Simulation summary

GaAgI4 [I-4] (at 3 GPa) was studied in r²SCAN (remark: without LO-TO splitting), where its highest Γ-point phonon frequency equals 226 cm-1.
SeS [C2] was studied in r²SCAN+rVV10 (remark: without LO-TO splitting), where its highest Γ-point phonon frequency equals 539 cm-1.
Within PBEsol, Al3PSb2 [P3m1] (uniaxial strain ε = +1.6% along [0001]) (remark: without LO-TO splitting) is found to have a highest Γ-point phonon frequency of 419 cm-1.
SnGaTi4 [P-6m2] was studied in PET-MAD-S 1.6 (machine-learned potential) (remark: without LO-TO splitting), where its highest Γ-point phonon frequency equals 306 cm-1.
AlCuRh2 [P4mm] was studied in HSE06 (remark: without LO-TO splitting), where its highest Γ-point phonon frequency equals 319 cm-1.
AlTe [R3m] was studied in r²SCAN+rVV10 (remark: without LO-TO splitting), where its highest Γ-point phonon frequency equals 438 cm-1.
Within r²SCAN, LiZnSbO4 [I-4] (remark: without LO-TO splitting) is found to have a highest Γ-point phonon frequency of 735 cm-1.
Bi4La2O9 [C2] was studied in r²SCAN (remark: without LO-TO splitting), where its highest Γ-point phonon frequency equals 595 cm-1.
Within PET-OMAD-S (machine-learned potential), CuTl2SbS4 [I-42m] (remark: without LO-TO splitting) is found to have a highest Γ-point phonon frequency of 323 cm-1.
AlCu2TeSe2 [Cmc21] was studied in PBEsol (remark: without LO-TO splitting), where its highest Γ-point phonon frequency equals 352 cm-1.
Within r²SCAN, CaY4S7 [Cm] (remark: without LO-TO splitting) is found to have a highest Γ-point phonon frequency of 333 cm-1.
Al3KCs2F12 [R-3m] was studied in r²SCAN (remark: without LO-TO splitting), where its highest Γ-point phonon frequency equals 700 cm-1.